DFT results

We ran r2SCAN on B₆Li₄O₁₂Ti₁₁ [C2/m, monoclinic] and found that its unit-cell volume is 586.1 Å³ and its number of formula units Z is 2.

When As₃Ca₂CoNi₂ [Immm, orthorhombic] is calculated with r2SCAN, the unit-cell volume is 549.8 Å³ and the number of formula units Z is 4.

When MgSiN2 [P3m1] is calculated with PBE, the unit-cell volume (Z = 1) is 44.34 Å³ and the volume per atom is 11.09 Å³.

We ran PBEsol on AlO₆Sc₂Y [P6̄m2, hexagonal] and found that its unit-cell volume (10 atoms) is 121.1 Å³.

We ran r²SCAN+rVV10 on AgHgZnGaSe4 [I-4] and found that its unit-cell volume (16 atoms) is 399.2 Å³.

When BaLa₂Sr₂Te₆Y [P3̄m1, trigonal] is calculated with r²SCAN+rVV10, the unit-cell volume is 421.8 Å³ and the number of atoms in the cell is 12.

We ran PBEsol on PSeTa [Immm, orthorhombic] (remark: doubtful: it relaxed to a cell whose proportions differ from the given one's by over 8%) and found that its unit-cell volume (12 atoms) is 203.8 Å³.

When wurtzite cadmium selenide is calculated with CHGNet 0.3.0 (machine-learned potential), the unit-cell volume is 119.8 Å³ and the number of atoms in the cell is 4.